Computed values

BLYP gives Ga1 Mg6 Sn1 in Amm2, #38 a conventional cell volume (Z = 2) of 369.7 Å³. r2SCAN+rVV10 predicts that C8H5ClN4 in P-1, #2 has a conventional cell volume of 390.2 Å³ and a number of atoms in the cell of 36.